Computed values

formula; space group; theory; result
cesium calcium manganese bromide CsCaMn2Br8; P-3, no. 147; r2SCAN+U+rVV10; "Ca 3d contribution to N(EF) in states per eV per Ca atom 0.065; Mn 3d contribution to N(EF) in states per eV per Mn atom 0.68; Br 4p contribution to N(EF) in states per eV per Br atom 0.98"
Sn2GePb5; Pm; HSE06; calculated E_gap 0.00 eV